Calculated properties

[r2SCAN+rVV10] Mg2Al (space group P63/mmc, No. 194): conventional cell volume = 120.3 Å³, number of formula units Z = 2
[DFT (r2SCAN)] ZrNbRu2 (space group Fm-3m, No. 225): volume of the unit cell = 263.5 Å³, number of atoms in the cell = 16
[r2SCAN+U] CrV5O6 (space group R-3m, No. 166): unit cell volume (hexagonal axes) = 386.3 Å³, number of formula units Z = 3
[hybrid DFT (HSE06)] MgZn2S3 (space group P3m1, No. 156): unit cell volume (Z = 2) = 250.3 Å³